HSE predicts that BaAg4S3 (Cmcm) has a theoretical bandgap energy of 1.10 eV.